Calculated properties

Calculations on K4CeSm3S8 (space group No. 166) with r2SCAN+rVV10 shifted to the HSE06 gap (remark: 4f levels left out) yield a direct absorption edge (α = 1 μm⁻¹) of 3.17 eV, a theoretical absorption onset energy minus bandgap of 0.34 eV, a direct absorption edge (α = 10 μm⁻¹) of 5.37 eV, an α_dir(589 nm) of 0.00 per μm and a photovoltaic efficiency limit of a 0.5 μm film from direct optical transitions of 2.8 %. With r2SCAN+rVV10 shifted to the HSE06 gap, we obtain for C10H10LiNO3 (space group No. 5) a direct absorption edge (α = 1 μm⁻¹) of 2.98 eV, a theoretical absorption onset energy minus bandgap of 0.02 eV, a direct absorption edge (α = 10 μm⁻¹) of 3.01 eV, an α_dir(589 nm) of 0.00 per μm and a photovoltaic efficiency limit of a 0.5 μm film from direct optical transitions of 4.6 %. Calculations on Rb2OsF8 (space group No. 44) with r2SCAN shifted to the HSE06 gap+SOC yield a direct absorption edge (α = 1 μm⁻¹) of 5.60 eV, a theoretical absorption onset energy minus bandgap of 2.66 eV, a direct absorption edge (α = 10 μm⁻¹) of 6.99 eV, an α_dir(589 nm) of 0.00 per μm and a photovoltaic efficiency limit of a 0.5 μm film from direct optical transitions of 0.4 %. With r2SCAN shifted to the HSE06 gap, we obtain for Ba3P6O6N8 (space group No. 147) a direct absorption edge (α = 1 μm⁻¹) of 6.37 eV, a theoretical absorption onset energy minus bandgap of 0.34 eV, a direct absorption edge (α = 10 μm⁻¹) of 7.11 eV, an α_dir(589 nm) of 0.00 per μm and a photovoltaic efficiency limit of a 0.5 μm film from direct optical transitions of 0.0 %. With r2SCAN+U+rVV10 shifted to the HSE06 gap, we obtain for MoO(OH) (space group No. 11) a direct absorption edge (α = 1 μm⁻¹) of 3.40 eV, a theoretical absorption onset energy minus bandgap of 0.51 eV, a direct absorption edge (α = 10 μm⁻¹) of 4.03 eV, an α_dir(589 nm) of 0.00 per μm and a photovoltaic efficiency limit of a 0.5 μm film from direct optical transitions of 3.0 %. Calculations on SrMgCoF6 (space group No. 163) with r2SCAN+U shifted to the HSE06 gap yield a direct absorption edge (α = 1 μm⁻¹) of 7.89 eV, a theoretical absorption onset energy minus bandgap of 2.66 eV, a direct absorption edge (α = 10 μm⁻¹) of 9.04 eV, an α_dir(589 nm) of 0.00 per μm and a photovoltaic efficiency limit of a 0.5 μm film from direct optical transitions of 0.0 %. Calculations on MgNiSiO4 (space group Pnma) with r2SCAN+U shifted to the HSE06 gap yield a direct absorption edge (α = 1 μm⁻¹) of 5.71 eV, a theoretical absorption onset energy minus bandgap of 0.13 eV, a direct absorption edge (α = 10 μm⁻¹) of 5.77 eV, an α_dir(589 nm) of 0.00 per μm and a photovoltaic efficiency limit of a 0.5 μm film from direct optical transitions of 0.0 %. With r2SCAN shifted to the HSE06 gap, we obtain for CsNbF6 (space group No. 148) a direct absorption edge (α = 1 μm⁻¹) of 7.71 eV, a theoretical absorption onset energy minus bandgap of 0.04 eV, a direct absorption edge (α = 10 μm⁻¹) of 8.05 eV, an α_dir(589 nm) of 0.00 per μm and a photovoltaic efficiency limit of a 0.5 μm film from direct optical transitions of 0.0 %.